- Mn2Pd3Au3 (Immm): r2SCAN with spin–orbit coupling magnetic hardness parameter 0.74, upper bound on (BH)_max 127 kJ/m³, spin contribution to the magnetization 0.80 T